Calculated properties

Calculations on Zr_Y in tetragonal YVO4 (No. 141) with r²SCAN with HSE06 band edges (remark: further charges may be stable) yield an unpaired electron count at charge +1 of 0.00 and an unpaired electron count at charge 0 of 1.